Calculated properties

1. tetragonal Mg₃BN₃ (magnesium boron nitride) (space group P4/mmm): r²SCAN volume of the unit cell (Z = 1) 74.29 Å³
2. tetragonal WCr (space group P4/nmm): GGA-PBEsol volume of the unit cell 54.22 Å³, number of formula units Z 2
3. orthorhombic LaTaO₄ (lanthanum tantalate) (space group Cmc2₁): HSE volume of the unit cell 328.6 Å³, number of formula units Z 4
4. triclinic C₁₄H₁₅N₃O₄S (space group P-1): r2SCAN+rVV10 volume of the unit cell 682.3 Å³, number of atoms in the cell 74
5. tetragonal ZrNbMo₂Ge₂ (space group P4mm): r2SCAN+SOC volume of the unit cell 101.7 Å³, number of formula units Z 1
6. Ta3NbCr3 (space group P-6m2): HSE volume of the unit cell (Z = 1) 106.8 Å³, volume per atom 15.25 Å³
7. orthorhombic FeCoNi (space group Imm2): MEAM (force field) volume of the unit cell (6 atoms) 68.19 Å³
8. monoclinic Sc₂IrO₅ (space group C2/c): r²SCAN volume of the unit cell (Z = 4) 375.0 Å³, volume per atom 11.72 Å³
9. cubic PdP₂ (palladium diphosphide) (space group Pa-3): PET-MAD-S 1.6 (machine-learned potential) volume of the unit cell 189.5 Å³, number of formula units Z 4, volume per atom 15.79 Å³
10. BaCdSbF (space group P4/nmm): r2SCAN+rVV10 volume of the unit cell (8 atoms) 203.9 Å³, volume per atom 25.49 Å³
11. TaRu5Si4 (space group P4/mmm): LDA volume of the unit cell (10 atoms) 127.8 Å³
12. orthorhombic Ru₃Ir (space group Pmmn): MACE-MPA-0 (machine-learned potential) volume of the unit cell (8 atoms) 112.1 Å³, volume per atom 14.01 Å³